Crystal, Space group, Theory, Result
Dy2NiMnO6 double perovskite, -, r²SCAN+U, absolute value of the nuclear quadrupole coupling constant of manganese 10.5 MHz; highest NQR transition frequency for Mn 3.03 MHz
Na3Cu3As2, R-3m, r2SCAN, absolute value of the nuclear quadrupole coupling constant of arsenic 5.09 MHz; highest NQR transition frequency for As 2.54 MHz
NaPb2InI6, R3, r²SCAN+rVV10, absolute value of the nuclear quadrupole coupling constant of indium 20.0 MHz; highest NQR transition frequency for In 3.34 MHz
PbCuO2Cl, Cmcm, r²SCAN+U, absolute value of the nuclear quadrupole coupling constant of chlorine 3.17 MHz; highest NQR transition frequency for Cl 1.67 MHz
ZrPdAl2, P4/mmm, r2SCAN, absolute value of the nuclear quadrupole coupling constant of palladium 13.9 MHz; highest NQR transition frequency for Pd 4.16 MHz; principal component of the electric field gradient at the aluminum site -1.16 ×10²¹ V/m²; η of the EFG at Al 0.00; absolute value of the nuclear quadrupole coupling constant of aluminum 4.12 MHz; highest NQR transition frequency for Al 1.23 MHz
K2MnNb6Cl18, R-3, r²SCAN+U, absolute value of the nuclear quadrupole coupling constant of manganese 2.06 MHz; highest NQR transition frequency for Mn 0.618 MHz; principal component of the electric field gradient at the niobium site -7.53 ×10²¹ V/m²; η of the EFG at Nb 0.03; absolute value of the nuclear quadrupole coupling constant of niobium 58.3 MHz; highest NQR transition frequency for Nb 9.71 MHz
BiCuGe2O6, C2/c, r2SCAN, absolute value of the nuclear quadrupole coupling constant of copper 49.3 MHz; highest NQR transition frequency for Cu 24.8 MHz; principal component of the electric field gradient at the germanium site -6.39 ×10²¹ V/m²; η of the EFG at Ge 0.76; absolute value of the nuclear quadrupole coupling constant of germanium 30.3 MHz; highest NQR transition frequency for Ge 4.80 MHz
Dy3NiGaSe7, P6_3, r2SCAN, absolute value of the nuclear quadrupole coupling constant of gallium 2.79 MHz; highest NQR transition frequency for Ga 1.39 MHz